DFT results

Q: What does r2SCAN meta-GGA give for Rb2Sr2TeO6 (C2/m)?
A: The E_hull is 43 meV atom⁻¹, the E_coh per atom is 4.32 eV atom⁻¹, the density is 4.50 g/cm^3 and the DFT+SOC formation energy is -2.093 eV atom⁻¹.

Q: What does r2SCAN meta-GGA give for SrPdNpS3 (P21/m)?
A: The E_hull is 68 meV atom⁻¹, the E_coh per atom is 4.94 eV atom⁻¹, the density is 6.19 g/cm^3 and the DFT+SOC formation energy is -1.748 eV atom⁻¹.

Task: estimate the r2SCAN+rVV10 result for Tl2CuCdBr6 (I4/m).
Answer: E_hull 47 meV atom⁻¹, E_coh per atom 2.69 eV atom⁻¹, density 6.10 g/cm^3 and DFT+SOC formation energy -0.748 eV atom⁻¹

Q: What does r2SCAN+rVV10 give for Tl2BaTiS4 (Pmn21)?
A: The E_hull is 91 meV atom⁻¹, the E_coh per atom is 4.33 eV atom⁻¹, the density is 4.90 g/cm^3 and the DFT+SOC formation energy is -1.279 eV atom⁻¹.

Q: What does r2SCAN meta-GGA give for K3Li2NbF9 (P-3m1)?
A: The E_hull is 42 meV atom⁻¹, the E_coh per atom is 4.50 eV atom⁻¹ and the density is 3.19 g/cm^3.

Task: estimate the r2SCAN meta-GGA result for Li2Pd3O4 (Immm).
Answer: E_hull 63 meV atom⁻¹, E_coh per atom 4.03 eV atom⁻¹ and density 6.61 g/cm^3

Task: estimate the r2SCAN+rVV10 result for ZrSeS2 (P21/m).
Answer: E_hull 54 meV atom⁻¹, E_coh per atom 5.04 eV atom⁻¹ and density 4.37 g/cm^3

Task: estimate the r2SCAN+rVV10 result for BaTm2S4 (Pnma) (remark: 4f levels left out).
Answer: E_hull 0.0 meV atom⁻¹ and density 5.82 g/cm^3
Experimentally, BaTm2S4 (Pnma) has a density of 5.75 g/cm³ (CaFe2O4 type, X-ray density).

Task: estimate the r2SCAN+rVV10 result for Rb2CePmS4 (P2/m) (remark: 4f levels left out).
Answer: E_hull 0.0 meV atom⁻¹, density 4.17 g/cm^3 and net magnetic moment excluding Pm 4f moments 1 μB per formula unit

Q: What does r2SCAN+U give for Rb3BiPu2O9 (C2)?
A: The E_hull is 24 meV atom⁻¹ and the density is 7.15 g/cm^3.

Q: What does r2SCAN+U give for MnFeO3 (Ibca)?
A: The E_hull is 17 meV atom⁻¹ and the density is 5.00 g/cm^3.
Experimentally, MnFeO3 (bixbyite, Ia-3) has a density of 5.032 g/cm³ (X-ray).